Simulation summary

- Ba<sub>2</sub>CuAl intermetallic [R3m, #160]: r²SCAN+rVV10 main component V<sub>zz</sub> of the EFG tensor at Cu 5.56 ×10²¹ V/m², Cu quadrupolar asymmetry parameter η<sub>Q</sub> 0.00, absolute value of eQV_zz/h at the copper nucleus 29.6 MHz, highest Cu NQR frequency 14.8 MHz, main component V<sub>zz</sub> of the EFG tensor at Al 0.95 ×10²¹ V/m², Al quadrupolar asymmetry parameter η<sub>Q</sub> 0.00
- La<sub>5</sub>CuPb<sub>3</sub> intermetallic [P6<sub>3</sub>/mcm, #193]: r2SCAN main component V<sub>zz</sub> of the EFG tensor at Cu -1.96 ×10²¹ V/m², Cu quadrupolar asymmetry parameter η<sub>Q</sub> 0.00, absolute value of eQV_zz/h at the copper nucleus 10.4 MHz, highest Cu NQR frequency 5.20 MHz, main component V<sub>zz</sub> of the EFG tensor at Pb 19.9 ×10²¹ V/m², Pb quadrupolar asymmetry parameter η<sub>Q</sub> 0.54
- TiTa<sub>2</sub>Al<sub>2</sub> intermetallic [P4/mbm, #127]: r2SCAN main component V<sub>zz</sub> of the EFG tensor at Ti 0.77 ×10²¹ V/m², Ti quadrupolar asymmetry parameter η<sub>Q</sub> 0.00, absolute value of eQV_zz/h at the titanium nucleus 4.57 MHz, highest Ti NQR frequency 0.980 MHz, main component V<sub>zz</sub> of the EFG tensor at Ta -8.13 ×10²¹ V/m², Ta quadrupolar asymmetry parameter η<sub>Q</sub> 0.30
- Ni<sub>3</sub>Cu<sub>4</sub>Zn intermetallic [C2/m, #12]: r2SCAN main component V<sub>zz</sub> of the EFG tensor at Zn -3.05 ×10²¹ V/m², Zn quadrupolar asymmetry parameter η<sub>Q</sub> 0.01, absolute value of eQV_zz/h at the zinc nucleus 9.01 MHz, highest Zn NQR frequency 2.70 MHz